Computed values

Formula	Symmetry	System	Method	Remark	Barrier to splitting adsorbed H2O in r2SCAN [eV]	Transition-state energy for splitting H2O in r2SCAN [eV]
WCoB	Pnma	(112) surface	r2SCAN	on (112), O next to W, H to Co and W	0.57	-0.421